InGaP2 (space group P3m1) | MACE-MPA-0 (machine-learned potential) | conventional cell volume (12 atoms): 286.5 Å³
anti-Ruddlesden–Popper Ca4As2O (space group I4/mmm) | r2SCAN+rVV10 | unit cell volume: 313.2 Å³ | number of formula units Z: 2
La₂Se₂S (space group No. 164) | r²SCAN | volume of the unit cell: 144.5 Å³ | number of atoms in the cell: 5 | volume per atom: 28.90 Å³
ReCr₅ (space group No. 10) | PET-OMat-S (machine-learned potential) | cell volume V (6 atoms): 73.49 Å³
KSi2BO6 (space group P1) | GGA-PBEsol | volume of the conventional unit cell: 124.6 Å³ | number of atoms in the cell: 10
PtNiSi2 (space group P4mm) | r²SCAN | cell volume (4 atoms): 52.25 Å³
Ca₅As₃ (space group No. 193) | r2SCAN+rVV10 | cell volume (Z = 2): 415.2 Å³ | volume per atom: 25.95 Å³
MgAs₄O₈ (space group No. 2) | r2SCAN+D3(BJ) (remark: doubtful: it relaxed to a cell whose proportions differ from the given one's by over 8%) | cell volume: 176.2 Å³ | number of atoms in the cell: 13
cubic Laves phase SrPd₂ | RPBE | cell volume V: 519.9 Å³ | number of formula units Z: 8
GeSi₃ (space group No. 156) | r²SCAN | volume of the conventional unit cell: 83.25 Å³ | number of atoms in the cell: 4
In₃Ag₂Co₂Sb₃ (space group No. 156) | HSEsol+SOC | conventional cell volume (Z = 1): 203.9 Å³
SrGdCuSe₃ (space group No. 62) | r2SCAN+rVV10 | cell volume: 587.0 Å³ | number of atoms in the cell: 24 | volume per atom: 24.46 Å³
V2F7 (space group Imma) | r2SCAN+rVV10 | cell volume (36 atoms): 485.3 Å³
CsZn₄P₂As (space group No. 123) | r²SCAN | volume of the conventional unit cell: 176.8 Å³ | number of atoms in the cell: 8 | volume per atom: 22.10 Å³
Sr₃IrZn₃ (space group No. 12) | r2SCAN+rVV10 | conventional cell volume: 742.3 Å³ | number of atoms in the cell: 28
Ni₂PtAgCu₄ (space group No. 25) | HSE03 | volume of the conventional unit cell: 101.7 Å³ | number of formula units Z: 1